DFT results

TiMoBr2Cl4 (space group P2/c) / r2SCAN+U+rVV10 / net magnetic moment: 0.00 μB per formula unit
hexagonal LaRhP (space group P-6m2) / PBEsol / net magnetic moment: 0.00 μB per formula unit
tetragonal CrHfN2 (space group P4/mmm) / MS2 (remark: another spin order may be lower) / net magnetic moment: 2.54 μB/formula unit
monoclinic Co2VO5 (space group C2/c) / HSE06 / magnetic moment per formula unit: 0.00 μB
rhombohedral CdHfN2 (space group R-3m) / r2SCAN / total magnetic moment: 0.00 μB/formula unit
monoclinic MnSnS4 (space group P2/m) / optB88-vdW (remark: other calculations of this phase find no net moment) / magnetic moment per formula unit: 2.95 μB
tetragonal Y2MnZnC (space group P4/mmm) / r2SCAN (remark: other calculations of this phase find no net moment) / total magnetic moment: 3.04 μB/formula unit
tetragonal AgAlSnSe4 (space group I-4) / r2SCAN / magnetic moment: 0.00 μB per formula unit
Ni3FeS4 (space group P-43m) / r2SCAN / net magnetic moment per formula unit: 0.14 μB
tetragonal Mn2AlZn (space group P4/mmm) / HSE06 (remark: other calculations of this phase find no net moment) / total spin moment per formula unit: 7.94 μB
hexagonal Ca3FeN3 (space group P63/m) / LDA / magnetic moment per formula unit: 0.00 μB
monoclinic Y2CdSe4 (space group P2/m) / HSEsol / total spin moment: 0.00 μB/formula unit
MnReCl6 (space group R3) / r2SCAN+U / total spin moment: 0.00 μB per formula unit
tetragonal ScIn3S6 (space group I41/amd) / r2SCAN / total magnetic moment per formula unit: 0.00 μB
Li3Ru3PdO8 (space group R-3m) / LDA+U (remark: another spin order may be lower) / net magnetic moment: 3.0 μB per formula unit
monoclinic CsAcGeTe4 (space group P21) / r2SCAN+rVV10 / net magnetic moment: 0.00 μB per formula unit
tetragonal Ba2MgGe2 (space group P4/mbm) / PBE / magnetic moment: 0.00 μB/formula unit
tetragonal lead fluoride iodide (space group P4/nmm) / rev-vdW-DF2 / net magnetic moment: 0.00 μB per formula unit
orthorhombic BaCrSe3 (space group C2221) / r2SCAN+rVV10 / net magnetic moment per formula unit: 0.00 μB
monoclinic thallium hexachlorohafnate (space group P21/c) / r2SCAN+rVV10 / total magnetic moment: 0.00 μB/formula unit
rhombohedral Li4Ce3PaSe8 (space group R-3m) / r2SCAN / net magnetic moment per formula unit: 5.00 μB
tetragonal MgIrIn (space group P42/mmc) / r2SCAN / total magnetic moment: 0.00 μB/formula unit
monoclinic SrLa3ZnNiO8 (space group Cm) / r2SCAN+U / magnetic moment: 0.00 μB/formula unit
Ti3Te2 (space group I4/mmm) / r2SCAN+rVV10 / net moment: 0.00 μB/formula unit
trigonal Cs2CuSc3Se6 (space group P321) / r2SCAN+rVV10 / net moment: 0.00 μB/formula unit
rhombohedral Mg24Pt15Zn10 (space group R3m) / r2SCAN / total spin moment per formula unit: 0.00 μB
cubic Hf6Co16Ga7 (space group Fm-3m) / r2SCAN / total spin moment: 0.00 μB per formula unit
cubic ThDy (space group Pm-3m) / LDA+SOC (remark: not the ground state) / net moment per formula unit: 4.39 μB
CeB4 (space group P4/mbm) / PBE / net moment: 0.00 μB per formula unit
cubic Sr2CaRuO6 (space group Fm-3m) / HSEsol (remark: not the ground state) / net magnetic moment: 2.0 μB per formula unit
double perovskite Sr2ScTaO6 (space group P21/c) / r2SCAN / total spin moment: 0.00 μB/formula unit
tetragonal Ti2MnC2H (space group P4/nmm) / r2SCAN / total spin moment per formula unit: 3.62 μB